Computed values

crystal; theory; remark; result
cubic CdSe(110)/α-Bi₂Ti₄O₁₁(201) stack; r²SCAN+rVV10; -; "interfacial work of separation 0.230 J m⁻²; closest atomic contact across the interface 1.79 Å; interface dipole potential step ΔV -0.387 eV"
orthorhombic La₃TaO₇(001)/trigonal Si₃N₄(10-10) stack; r²SCAN+rVV10; -; "interfacial work of separation 2.53 J m⁻²; closest atomic contact across the interface 1.60 Å"
Pnma NdRhO3(011) on Pnma LaBO3(011); r²SCAN+rVV10; -; "interfacial work of separation 2.17 J m⁻²; closest atomic contact across the interface 2.05 Å; interface dipole potential step ΔV 1.39 eV"
Pnma CoB(210) on Aem2 Bi2TeO5(100); r²SCAN+rVV10; this method failed a lab check: work of separation; interfacial work of separation 0.88 J m⁻²
rhombohedral InSe(0001)/benitoite-type BaTiSi₃O₉(0001) stack; r²SCAN+rVV10; -; "interfacial work of separation 0.269 J m⁻²; closest atomic contact across the interface 2.98 Å; interface dipole potential step ΔV -0.114 eV"
hexagonal Ti₂AlC(0001)/cubic Cs₂PtCl₆(100) stack, lattice match 2; r²SCAN+rVV10; this method failed a lab check: work of separation; interfacial work of separation 0.807 J m⁻²
tetragonal NbPd₃(112)/tetragonal TiAl₃(112) stack; r²SCAN+rVV10; -; "interfacial work of separation 4.22 J m⁻²; closest atomic contact across the interface 2.46 Å; contact potential difference (CPD) 0.697 eV"
rhombohedral Bi₂Te₃(0001)/tetragonal BiOI(001) stack; r²SCAN+rVV10; -; "interfacial work of separation 0.234 J m⁻²; closest atomic contact across the interface 3.93 Å; interface dipole potential step ΔV 0.0644 eV"
Li(110) in contact with MoB₂(10−14); r²SCAN+rVV10; -; "interfacial work of separation 2.60 J m⁻²; adhesion work (no more than twice the surface energy of the metal) 1.10 J m⁻²; equilibrium wetting angle θ_eq 0 degrees; interfacial separation 1.62 Å"
P4/mmm FePt(101) on Pm-3m NdHg(111); r²SCAN+rVV10; -; "interfacial work of separation 2.74 J m⁻²; closest atomic contact across the interface 2.48 Å; contact potential difference (CPD) 2.27 eV"
hexagonal ZrNi₃(0001)/cubic Mg₂Sn(111) stack; r²SCAN+rVV10; this method failed a lab check: work of separation; interfacial work of separation 1.99 J m⁻²
3C-Ag(111)/tetragonal Nb₅Si₃(110) stack; r²SCAN+rVV10; -; "interfacial work of separation 2.72 J m⁻²; closest atomic contact across the interface 2.62 Å; contact potential difference (CPD) 0.431 eV"
P63/mmc CuS(0001) on I4/mmm MoSi2(001); r²SCAN+rVV10; -; "interfacial work of separation 1.84 J m⁻²; closest atomic contact across the interface 2.25 Å; contact potential difference (CPD) 1.03 eV"
hexagonal LiPd(10-11)/tetragonal Sn(110) stack; r²SCAN+rVV10; -; "interfacial work of separation 1.86 J m⁻²; closest atomic contact across the interface 2.58 Å; contact potential difference (CPD) -0.856 eV"
Al(001) in contact with KBr(001); r²SCAN+rVV10; this method failed a lab check: a work of adhesion's change between two substrates; "interfacial work of separation 0.23 J m⁻²; adhesion work (no more than twice the surface energy of the metal) 0.23 J m⁻²; equilibrium wetting angle θ_eq 144 degrees"
tetragonal LaCuOSe(102)/orthorhombic In₄Se₃(010) stack; r²SCAN+rVV10; -; "interfacial work of separation 0.51 J m⁻²; closest atomic contact across the interface 2.99 Å; interface dipole potential step ΔV -0.71 eV"
Bi(0001) on VN(110) (rock salt structure); r²SCAN+rVV10; -; "interfacial work of separation 1.27 J m⁻²; adhesion work (no more than twice the surface energy of the metal) 0.62 J m⁻²; equilibrium wetting angle θ_eq 0 degrees; interfacial separation 2.34 Å"
Pnma SrV2O6(100) on Fm-3m ZrO2(111); r²SCAN+rVV10; -; "interfacial work of separation 0.314 J m⁻²; closest atomic contact across the interface 2.28 Å; interface dipole potential step ΔV -0.685 eV"
TiO₂(112) [I4₁/amd]/orthorhombic Sr₃As₄(010) stack; r²SCAN+rVV10; -; "interfacial work of separation 0.687 J m⁻²; closest atomic contact across the interface 2.44 Å; interface dipole potential step ΔV 1.62 eV"
Pnma Co2Si(001) on P213 RuSi(100); r²SCAN+rVV10; this method failed a lab check: work of separation; interfacial work of separation 3.90 J m⁻²
cubic Laves phase NdMg₂(111)/hexagonal Mg(10-11) stack, lattice match 3; r²SCAN+rVV10; -; "interfacial work of separation 1.63 J m⁻²; closest atomic contact across the interface 2.93 Å; contact potential difference (CPD) -0.558 eV"
CuAu(101) in contact with N-terminated tungsten carbide-structured TaN(10−12); r²SCAN+rVV10; -; "interfacial work of separation 1.55 J m⁻²; adhesion work (no more than twice the surface energy of the metal) 1.55 J m⁻²; equilibrium wetting angle θ_eq 84 degrees; interfacial separation 1.87 Å"
hexagonal Ru(10-11)/monoclinic ZnSiO₃(110) stack, lattice match 3; r²SCAN+rVV10; this method failed a lab check: work of separation; interfacial work of separation 1.74 J m⁻²
trigonal BeF₂(10-11)/cubic CaTe(100) stack; r²SCAN+rVV10; -; "interfacial work of separation 0.696 J m⁻²; closest atomic contact across the interface 2.18 Å; interface dipole potential step ΔV 1.44 eV"
cubic HfC(100)/cubic BeS(100) stack; r²SCAN+rVV10; this method failed a lab check: work of separation; interfacial work of separation 1.35 J m⁻²
monoclinic V₂O₅(001)/cubic BeS(111)B stack; r²SCAN+rVV10; -; "interfacial work of separation 0.639 J m⁻²; closest atomic contact across the interface 1.56 Å; interface dipole potential step ΔV 0.857 eV"
hexagonal Hf(10-10)/cubic ZrN(100) stack; r²SCAN+rVV10; -; "interfacial work of separation 3.10 J m⁻²; closest atomic contact across the interface 2.30 Å; contact potential difference (CPD) 1.79 eV"
hexagonal Sm(0001)/monoclinic TaAs₂(100) stack, lattice match 2; r²SCAN+rVV10; -; "interfacial work of separation 3.22 J m⁻²; closest atomic contact across the interface 2.75 Å; contact potential difference (CPD) -1.62 eV"
body-centered cubic Ta(110)/B1 MgO(100) stack, lattice match 2; r²SCAN+rVV10; this method failed a lab check: work of separation; interfacial work of separation 0.867 J m⁻²
tetragonal TaTe₄(110)/cubic Fe₄N(110) stack; r²SCAN+rVV10; -; "interfacial work of separation 2.22 J m⁻²; closest atomic contact across the interface 2.62 Å; contact potential difference (CPD) -0.02 eV"
monoclinic XeF₄(10-2)/cubic GaAs(110) stack; r²SCAN+rVV10; -; "interfacial work of separation 2.44 J m⁻²; closest atomic contact across the interface 1.76 Å; interface dipole potential step ΔV 1.69 eV"
hexagonal Zr₃Al₃C₅(0001)/fcc Co(111) stack; r²SCAN+rVV10; -; "interfacial work of separation 3.52 J m⁻²; closest atomic contact across the interface 2.40 Å; contact potential difference (CPD) -1.96 eV"